First-principles data

| Formula | Space group | Case | Theory | Result |
|---|---|---|---|---|
| BaPtBiSb | Cmcm, orthorhombic | - | r²SCAN+rVV10 | main component Vzz of the EFG tensor at Ba -0.85 ×10²¹ V/m²; quadrupole asymmetry parameter for barium 0.73; abs(CQ) for Ba 4.85 MHz; highest NQR transition frequency for Ba 2.63 MHz; main component Vzz of the EFG tensor at Bi -68.6 ×10²¹ V/m²; quadrupole asymmetry parameter for bismuth 0.67 |
| Ni2RhZn6 | P-3m1, trigonal | - | DFT-r2SCAN | unscreened Drude plasma energy 5.37 eV; lowest principal unscreened plasma frequency 4.60 eV; lowest plasmon energy 13.46 eV; Q_LSP (−ε′/ε″) at 633 nm 0.25; opaque-surface solar absorptance α_sol 36 %; luminous transmittance T_lum for a 10 nm thin film 27 % |
| (010)-oriented Ir4ZnB3 surface | Pmmm, orthorhombic | Ir2ZnB2-terminated, with Ir2B beneath | DFT-r2SCAN | vacuum work function 4.68 eV |
| AgZn3InS5 | P1, triclinic | - | DFT-r2SCAN | 44 component of the elastic stiffness tensor in Voigt notation 24.5 GPa; 55 component of the elastic stiffness tensor in Voigt notation 22.0 GPa; 66 component of the elastic stiffness tensor in Voigt notation 21.5 GPa; 14 component of the elastic stiffness tensor in Voigt notation 0.2 GPa; 15 component of the elastic stiffness tensor in Voigt notation -0.3 GPa; 16 component of the elastic stiffness tensor in Voigt notation 0.4 GPa |
| CsMgSiTe3 | Pbcn, orthorhombic | - | r²SCAN+rVV10 | ρ_calc 4.25 g/cm^3; decomposition energy (negative if stable) -11 meV per atom; cohesive energy (E_coh) 3.30 eV atom⁻¹ |
| florenskyite (TiFeP) | - | - | DFT-r2SCAN | formation enthalpy -0.99 eV atom⁻¹ |
| Pnma Sb2S3(100) on Fm-3m K2PtCl6(110) | - | - | r²SCAN+rVV10 | work of separation W_sep 0.139 J/m²; smallest cross-interface atomic separation 3.06 angstrom; interface dipole barrier 6e-05 eV |
| BaLaAgS3 | Cmcm | -3% uniaxial strain along [001] | DFT-HSE06 | longest S bond length in the first coordination shell 3.135 angstrom; avg. transverse strain εT 0.729 % |